First-principles data

r2SCAN+rVV10 predicts that BaPtAgSb<sub>2</sub> (P4/nmm) has a 400–700 nm absorption cross section per volume of a sphere in water in the small-particle limit of 18 μm²/μm³ and a 700–1350 nm absorption cross section per volume of a sphere in water in the small-particle limit of 9.5 μm²/μm³. r2SCAN predicts that Ca<sub>10</sub>Pt<sub>7</sub>Si<sub>3</sub> (P6<sub>3</sub>/mcm) has a 400–700 nm absorption cross section per volume of a sphere in water in the small-particle limit of 26 μm²/μm³ and a 700–1350 nm absorption cross section per volume of a sphere in water in the small-particle limit of 4.9 μm²/μm³. r2SCAN predicts that Ca<sub>2</sub>LaZn<sub>4</sub>Si<sub>4</sub> (Immm) has a 400–700 nm absorption cross section per volume of a sphere in water in the small-particle limit of 10 μm²/μm³ and a 700–1350 nm absorption cross section per volume of a sphere in water in the small-particle limit of 6.4 μm²/μm³. r2SCAN gives Pd<sub>4</sub>Au<sub>3</sub>Bi (I4/mmm) a 400–700 nm absorption cross section per volume of a sphere in water in the small-particle limit of 20 μm²/μm³ and a 700–1350 nm absorption cross section per volume of a sphere in water in the small-particle limit of 4.7 μm²/μm³. r2SCAN predicts that LaPtCuIn2 (P4/nmm) has a 400–700 nm absorption cross section per volume of a sphere in water in the small-particle limit of 25 μm²/μm³ and a 700–1350 nm absorption cross section per volume of a sphere in water in the small-particle limit of 5.9 μm²/μm³. r2SCAN gives Ba<sub>3</sub>Mg<sub>7</sub>Zn<sub>4</sub> (C2/m) a 400–700 nm absorption cross section per volume of a sphere in water in the small-particle limit of 22 μm²/μm³ and a 700–1350 nm absorption cross section per volume of a sphere in water in the small-particle limit of 4.1 μm²/μm³. r2SCAN predicts that Mg<sub>2</sub>Ir<sub>5</sub>GeB<sub>2</sub> (P4/mbm) has a 400–700 nm absorption cross section per volume of a sphere in water in the small-particle limit of 12 μm²/μm³ and a 700–1350 nm absorption cross section per volume of a sphere in water in the small-particle limit of 7.6 μm²/μm³. r2SCAN gives ZrTi<sub>3</sub>C<sub>2</sub>Sb<sub>2</sub> (P3m1) a 400–700 nm absorption cross section per volume of a sphere in water in the small-particle limit of 16 μm²/μm³ and a 700–1350 nm absorption cross section per volume of a sphere in water in the small-particle limit of 5.5 μm²/μm³. r2SCAN gives Y<sub>3</sub>IrAg<sub>2</sub> (Cmmm) a 400–700 nm absorption cross section per volume of a sphere in water in the small-particle limit of 26 μm²/μm³ and a 700–1350 nm absorption cross section per volume of a sphere in water in the small-particle limit of 8.8 μm²/μm³. r2SCAN gives BaCuZnGa (R3m) a 400–700 nm absorption cross section per volume of a sphere in water in the small-particle limit of 25 μm²/μm³ and a 700–1350 nm absorption cross section per volume of a sphere in water in the small-particle limit of 6.9 μm²/μm³. r2SCAN gives TaW<sub>5</sub> (C2/m) a 400–700 nm absorption cross section per volume of a sphere in water in the small-particle limit of 11 μm²/μm³ and a 700–1350 nm absorption cross section per volume of a sphere in water in the small-particle limit of 4.5 μm²/μm³. r2SCAN predicts that GdCu<sub>2</sub>Ge<sub>2</sub> (I4/mmm) has a 400–700 nm absorption cross section per volume of a sphere in water in the small-particle limit of 16 μm²/μm³ and a 700–1350 nm absorption cross section per volume of a sphere in water in the small-particle limit of 6.1 μm²/μm³. r2SCAN predicts that MnCoIrGa (F-43m) has a 400–700 nm absorption cross section per volume of a sphere in water in the small-particle limit of 10 μm²/μm³ and a 700–1350 nm absorption cross section per volume of a sphere in water in the small-particle limit of 5.1 μm²/μm³. r2SCAN gives Sr<sub>3</sub>Pt<sub>2</sub>Al<sub>9</sub> (Immm) a 400–700 nm absorption cross section per volume of a sphere in water in the small-particle limit of 17 μm²/μm³ and a 700–1350 nm absorption cross section per volume of a sphere in water in the small-particle limit of 5.9 μm²/μm³. r2SCAN gives La<sub>3</sub>Pd<sub>6</sub>Ag<sub>2</sub> (Im-3m) a 400–700 nm absorption cross section per volume of a sphere in water in the small-particle limit of 16 μm²/μm³ and a 700–1350 nm absorption cross section per volume of a sphere in water in the small-particle limit of 4.9 μm²/μm³. r2SCAN+rVV10 gives Pt3IrS8 (R-3m) a 400–700 nm absorption cross section per volume of a sphere in water in the small-particle limit of 8.8 μm²/μm³ and a 700–1350 nm absorption cross section per volume of a sphere in water in the small-particle limit of 3.9 μm²/μm³.